Simulation summary

Ba1 Ca1 O2 (space group Pnma) was studied in r²SCAN, where its single-crystal elastic constant C44 equals 25.4 GPa, its single-crystal elastic constant C55 equals 43.9 GPa and its single-crystal elastic constant C66 equals 31.0 GPa. Within r²SCAN, Hf1 Li2 N2 (space group P3̄m1) is found to have an E_hull of 0.0 meV/atom, an energy of cohesion of 5.18 eV atom⁻¹, a calculated density of 7.41 g cm⁻³ and a formation energy per atom including spin-orbit coupling of -1.356 eV atom⁻¹. Within r²SCAN, Hg2Zn4S5Se (space group R3m) (+1% biaxial strain in the (0001) plane) is found to have a frequency of the lowest Γ-point optical mode (negative values denote imaginary frequencies) of 20.86 cm⁻¹. Within r2SCAN+rVV10, Br2 Cl3 F1 K6 (space group C2/m) is found to have an energy separation ΔE to the next valence band of 0.03 eV. Within r²SCAN, K2NiF4-type Cs₂AgF₄ (space group I4/mmm) is found to have an average Bader volume of Cs of 34.7 Å3, an average Bader volume of Ag of 14.4 Å3 and an average Bader volume of F of 15.3 Å3. Ag1 F6 Ti1 (space group P1̄) was studied in mBEEF (remark: doubtful: it includes the strain energy of another functional's geometry), where its E_f equals -2.8 eV atom⁻¹. Within r²SCAN, Ag3 Ga1 (space group Imm2) is found to have a reflectance at 450 nm of 78 %, a reflectance at 550 nm of 75 %, a reflectance at 633 nm of 76 % and a reflectance at 650 nm of 76 %. cobalt monophosphide (space group I4₁md) was studied in LDA, where its average DOS within approximately ±0.2 eV of the Fermi level equals 0.819 states/eV per atom and its average electron speed at the Fermi level equals 2.838 10⁵ m/s. A sheet of PoHgSe2 (space group C2/m) (2 layers) was studied in HSE06+D3, where its computed band gap equals 1.3 eV. Within optB88-vdW, C3 Ge1 Si4 (space group P4̄3m) is found to have a V/N of 13 Å³/atom. Al11 Mg3 (space group Immm) was studied in r²SCAN, where its Al 3p PDOS per atom integrated over occupied states equals 2.3 and its normalized first moment of the occupied Al 3p projected density of states about EF equals -3.82 eV. Within r²SCAN, PtAg3 (space group Pm-3m) (remark: without LO-TO splitting) is found to have a highest optical phonon frequency at Γ of 177 cm⁻¹. Within PBEsol, TiPd4 (space group I4/m) is found to have a frequency of the lowest Γ-point optical mode (negative values denote imaginary frequencies) of 125.1 cm⁻¹. Ir3 Rh3 W2 (space group Pm) was studied in r²SCAN, where its W 5d PDOS per atom integrated over occupied states equals 4.8, its normalized first moment of the occupied W 5d projected density of states about EF equals -3.84 eV, its Rh 4d PDOS per atom integrated over occupied states equals 8.2, its normalized first moment of the occupied Rh 4d projected density of states about EF equals -3.65 eV, its Ir 5d PDOS per atom integrated over occupied states equals 7.8 and its normalized first moment of the occupied Ir 5d projected density of states about EF equals -4.02 eV. Within r2SCAN+rVV10, C10H8CaO11Zn (space group P2/c) is found to have an EFG Vzz (Ca) of -2.31 ×10²¹ V/m², a ηQ(Ca) of 0.90, a magnitude of e²qQ/h at the Ca site of 2.28 MHz, a highest-frequency Ca NQR line of 0.446 MHz, an EFG Vzz (Zn) of -1.11 ×10²¹ V/m² and a ηQ(Zn) of 0.56. Within r2SCAN+U, Ba1 La3 Mn4 O10 (space group Cc) is found to have a CBM effective mass of 3.00 m₀. Within r²SCAN, B2 Ba1 Hf1 O6 (space group R3̄c) (for T = 300 K) is found to have a cutoff frequency for 50% of the phonon heat transport of 66 cm⁻¹ and a cutoff frequency for 90% of the phonon heat transport of 229 cm⁻¹. Within r²SCAN, As2 Co1 Ni1 Zr4 (space group Pm) is found to have a single-crystal elastic constant C46 of 10.1 GPa. Au1 Cl6 Cu1 (space group R3̄) was studied in B3PW91 (remark: doubtful), where its computed band gap equals 1.0 eV. An Al_Sn center in Bi2 In2 Sn1 (space group C2/m) (doped with 25% aluminum) was studied in PBEsol, where its unit cell dimension a equals 9.054 angstrom, its b-axis length equals 5.769 angstrom, its lattice constant c equals 11.38 angstrom, its average distance from the impurity site to the 11 nearest atoms equals 3.345 angstrom and its relative change in volume per atom equals -0.762 %. Au1 Ca8 Zn2 (space group C2/m) was studied in r²SCAN, where its average Bader charge of Ca equals 1.14 e, its average Bader charge of Au equals -3.24 e and its average Bader charge of Zn equals -2.95 e. Within r²SCAN, Al2 Cu5 Zn2 (space group C2/m) is found to have a Cu 3d PDOS per atom integrated over occupied states of 9.8, a normalized first moment of the occupied Cu 3d projected density of states about EF of -3.74 eV, a Zn 3d PDOS per atom integrated over occupied states of 10, a normalized first moment of the occupied Zn 3d projected density of states about EF of -8.06 eV, an Al 3p PDOS per atom integrated over occupied states of 3.0 and a normalized first moment of the occupied Al 3p projected density of states about EF of -4.31 eV. corundum-type indium sulfide was studied in r²SCAN, where its phononic thermal conductivity κph parallel to the crystallographic a axis at 300 K from the BTE at the r2SCAN level equals 3.49 W/m·K, its BTE-calculated b-direction phonon thermal conductivity κph at 300 K in r2SCAN equals 3.49 W/m·K, its lattice thermal conductivity κL in the c direction at 300 K from the phonon BTE with the r2SCAN functional equals 4.44 W/m·K, its phonon mean-free-path at a normalised accumulated thermal conductivity of 0.5 at 300 K (Peierls–Boltzmann equation, r²SCAN) equals 58.3 nm, its r2SCAN-BTE orientationally averaged lattice thermal conductivity at 300 K in the isotopically pure limit equals 3.81 W/m·K and its τ_4ph⁻¹/τ_tot⁻¹ for heat-carrying modes (r2SCAN-BTE, T = 300 K) equals 7.7 %. Bi1 Cd1 Sb1 (space group P1) was studied in HSE06, where its computed band gap equals 0.0 eV.